Calculations on tetragonal Cu$_{2}$CrSnS$_{4}$ in I$\bar{4}$2m with PBE yield a volume of the unit cell of 330.9 Å³, a number of atoms in the cell of 16 and a volume per atom of 20.68 Å³.
Calculations on cubic Zr$_{2}$C with r2SCAN yield a volume of the unit cell of 838.1 Å³, a number of formula units Z of 16 and a volume per atom of 17.46 Å³.
Calculations on tetragonal CsAgPo in P4/nmm with PBEsol yield a volume of the unit cell of 218.4 Å³, a number of formula units Z of 2 and a volume per atom of 36.40 Å³.
Calculations on rhombohedral HgMg$_{3}$Se$_{2}$Te$_{2}$ in R3m with PBEsol yield a volume of the unit cell (hexagonal axes) of 721.7 Å³, a number of formula units Z of 3 and a volume per atom of 30.07 Å³.
With PBE, we obtain for β-Ge3N4 in P63/m a volume of the unit cell of 178.2 Å³, a number of formula units Z of 2 and a volume per atom of 12.73 Å³.
With PBEsol, we obtain for orthorhombic Sc$_{4}$Sb$_{3}$Se in Pmm2 a volume of the unit cell of 191.1 Å³ and a number of formula units Z of 1.
With r2SCAN, we obtain for tetragonal CaRh$_{2}$As$_{2}$ in I4/mmm a volume of the unit cell (Z = 2) of 180.6 Å³.
Calculations on Zn2Ge2SbP3 in C2 with r2SCAN yield a volume of the unit cell of 348.9 Å³ and a number of formula units Z of 2.
Calculations on hexagonal HfRhSb in P6$_{3}$mc with r2SCAN yield a volume of the unit cell of 117.5 Å³, a number of atoms in the cell of 6 and a volume per atom of 19.59 Å³.
Calculations on Ti2TaPb in P4/mmm with TPSS yield a volume of the unit cell (4 atoms) of 74.34 Å³.
Calculations on CuPt-ordered AlGaAs$_{2}$ with PBE yield a volume of the unit cell (hexagonal axes) of 285.4 Å³, a number of atoms in the cell of 12 and a volume per atom of 23.79 Å³.
Calculations on tetragonal BaLaHOF$_{2}$ in P4mm with r2SCAN+rVV10 yield a volume of the unit cell (Z = 2) of 211.7 Å³.
With PET-OMAD-S (machine-learned potential), we obtain for α-Tl a volume of the unit cell of 57.02 Å³ and a number of atoms in the cell of 2.
With PBEsol, we obtain for monoclinic Ta$_{2}$Nb$_{2}$Cr$_{6}$CoNi in P2/m a volume of the unit cell of 157.7 Å³ and a number of formula units Z of 1.
Calculations on CsTi6C4O4 in P21/m with r2SCAN yield a volume of the unit cell (Z = 2) of 382.8 Å³.
With r2SCAN+rVV10, we obtain for rock-salt NaI a volume of the unit cell (Z = 4) of 261.8 Å³.
With PW91, we obtain for LaScO3 in R-3c a volume of the unit cell (hexagonal axes, 30 atoms) of 405.8 Å³.
Calculations on ZnIn2Se4 in I-4 with HSE06 yield a volume of the unit cell of 388.4 Å³ and a number of formula units Z of 2.
With r2SCAN, we obtain for Mg4Pd2Zn3 in P-3m1 a volume of the unit cell (9 atoms) of 145.5 Å³ and a volume per atom of 16.17 Å³.
With PET-OMAD-S (machine-learned potential), we obtain for Li3Y3Pd2PtSi3 in Cc a volume of the unit cell of 786.1 Å³ and a number of atoms in the cell of 48.
With B3LYP, we obtain for zircon-type DyVO$_{4}$ a volume of the unit cell of 325.9 Å³ and a number of formula units Z of 4.
With PBEsol, we obtain for YTiB4 in P6/mmm a volume of the unit cell of 59.69 Å³ and a number of formula units Z of 1.
With PBEsol, we obtain for cubic HfMnRhCo in F$\bar{4}$3m a volume of the unit cell of 227.8 Å³ and a number of atoms in the cell of 16.
With r2SCAN, we obtain for hexagonal HgTe in P6$_{3}$/mmc a volume of the unit cell (4 atoms) of 145.9 Å³.